At the DFT-PBEsol level, ScGa3Al2 (P-3m1) shows a volume of the conventional unit cell (6 atoms) of 101.9 Å³.

According to SevenNet-l3i5 (machine-learned potential), TaMoN2 (P-3m1) has a cell volume V (4 atoms) of 43.69 Å³.

According to DFT (r2SCAN), Ba2BiO4 (I4/mmm) has a cell volume V (Z = 2) of 257.3 Å³ and a volume per atom of 18.38 Å³.

According to DFT-PBEsol, CsRbGeI6 (F-43m) has a unit cell volume (36 atoms) of 1422 Å³ and a volume per atom of 39.51 Å³.

According to DFT (r2SCAN), YAuP2 (P4/nmm) has a unit cell volume (Z = 2) of 150.7 Å³.

According to DFT-PBEsol, La4Y4Bi3Sb (I4mm) has a unit cell volume of 745.6 Å³ and a number of formula units Z of 2.

According to r2SCAN+rVV10, KBePS4 (I-4) has a unit cell volume of 320.0 Å³, a number of formula units Z of 2 and a volume per atom of 22.86 Å³.

At the rigid-ion Morse (force field) level, MgZn2O3 (R3) shows a volume of the unit cell (hexagonal axes, Z = 6) of 423.8 Å³.